Calculated properties

| crystal | symmetry | functional | remark | formation energy [eV per atom] |
|---|---|---|---|---|
| Cu₄CdHgBr₈ | Amm2, orthorhombic | DFT-LDA | doubtful: it includes the strain energy of another functional's geometry | -0.61 |